With Boltzmann equation in PET-OMat, on a structure that the potential relaxed and DFT didn't, we obtain for K<sub>2</sub>Cu<sub>3</sub>Ge<sub>5</sub>O<sub>14</sub> (P-1, triclinic) (temperature: 300) (remark: without scattering by spins) a lattice contribution to the thermal conductivity along b at 300 K (Boltzmann transport, ML interatomic potential) of 1.37 W m⁻¹ K⁻¹ and a κ<sub>ph</sub> ∥ c (300 K, BTE, ML potential) of 1.37 W m⁻¹ K⁻¹.

Calculations on GdRu<sub>2</sub>Sb (Fm-3m, cubic) (temperature: 300) with Boltzmann equation in PET-OMat, on a structure that the potential relaxed and DFT didn't (remark: without scattering by electrons or spins) yield a lattice contribution to the thermal conductivity along b at 300 K (Boltzmann transport, ML interatomic potential) of 8.01 W m⁻¹ K⁻¹ and a κ<sub>ph</sub> ∥ c (300 K, BTE, ML potential) of 8.01 W m⁻¹ K⁻¹.